[r²SCAN+rVV10] Ni2CuBi4 (Cmcm): electron occupation of the 6p subshell per bismuth atom = 3.2, centre of gravity of the occupied Bi 6p states with respect to the Fermi energy = -3.26 eV
[r²SCAN+rVV10] triclinic C₁₆H₁₆O₁₄U (#2): electron occupation of the 6d subshell per uranium atom = 1.7, barycentre of the filled part of the U 6d band referenced to the valence band edge Ev = -4.24 eV, electron occupation of the 5f subshell per uranium atom = 2.5, barycentre of the filled part of the U 5f band referenced to the valence band edge Ev = -2.50 eV, electron occupation of the 1s subshell per hydrogen atom = 0.5, barycentre of the filled part of the H 1s band referenced to the valence band edge Ev = -6.57 eV